DFT results

formula	symmetry	system	method	remark	result
Cd4MnSe5	I-4	-	r2SCAN+rVV10 shifted to the HSE06 gap	-	refractive index at long wavelengths 2.45; electronic permittivity 6.00; refractive index at 589 nm 2.71; birefringence at long wavelengths 0.002; birefringence at 589 nm 0.012; onset of direct absorption at 1 per μm 1.84 eV
Y2RhSbO7	Imma	at 600 K	DFT (r2SCAN)	-	frequency below which heat is carried (50%) 60 cm-1; frequency below which heat is carried (90%) 199 cm-1
Sc2AgIn	P4/mmm	-	DFT (r2SCAN)	-	absorption of a small sphere in water (400 to 700 nm) 20 μm²/μm³; absorption of a small sphere in water (700 to 1350 nm) 6.0 μm²/μm³
IrOsSbTeSeS	P21	-	r2SCAN+rVV10	-	density 10.72 g/cm³; energy above competing phases 91 meV/atom; cohesive energy 4.90 eV/atom
Sc6PtAu5	Immm	-	DFT (r2SCAN)	-	plasma frequency 4.96 eV; rms Fermi velocity 5.55 ×10⁵ m/s; resistivity times mean free path 11.7 ×10⁻¹⁶ Ω m²; lowest plasma frequency 4.63 eV; highest plasma frequency 5.34 eV; resistivity times mean free path along best axis 10.2 ×10⁻¹⁶ Ω m²
Ti6Si2C	P-62m	-	DFT (r2SCAN)	-	resistivity from phonons at 300 K (in the basal plane) 57.27 μΩ cm; resistivity from phonons at 300 K (along c) 8.439 μΩ cm; electron-phonon coupling constant λ 0.160; electrons' mean free path at 300 K 10.53 nm
NH4TiOF3	Pma2	-	r2SCAN+rVV10	-	electron effective mass 2.00 electron masses
ordered RuSb0.5As1.5	Pm	-	r2SCAN with spin–orbit coupling	The undoped crystal's own electrons and holes change the coefficient by 10 μV/K or more up to 10¹⁹ per cm³ at 600 K and up to 10²⁰ at 900 K, and the second set's often at heavier doping and lower temperature too. Those values hang on the gap, and on giving electrons and holes the same relaxation time. r2SCAN usually makes a gap too narrow. HSE06 gives these bands a gap of 0.64 eV	undoped conductivity over relaxation time (third, 300 K) 0.0054 ×10¹⁸ per Ω m s; undoped conductivity over relaxation time (third, 600 K) 0.40 ×10¹⁸ per Ω m s; undoped conductivity over relaxation time (third, 900 K) 2.3 ×10¹⁸ per Ω m s
C6H18Cl2CoN18O4	P1	-	hybrid DFT (HSE06)	-	calculated band gap 4.14 eV
amorphous lanthanum germanium titanium tantalum oxide (Ge/(La+Ge+Ti+Ta) = 0.27, Ti/(La+Ge+Ti+Ta) = 0.27, Ta/(La+Ge+Ti+Ta) = 0.15)	-	-	r2SCAN with HSE06's shift	a learned potential made the glass	calculated Tauc gap 4.436 eV; refractive index at 633 nm 2.054
kagome-staircase Ni3V2O8	-	one nickel and one vanadium atom with their lattice sites swapped, charge: 0	r2SCAN+U	-	energy to exchange two nearby atoms 3.30 eV
ordered Ga0.5Al0.5P0.5As0.5	R3m	-	PET-MAD-S 1.6+D3(BJ) (machine-learned potential)	without LO-TO splitting	highest zone-center phonon 428 cm⁻¹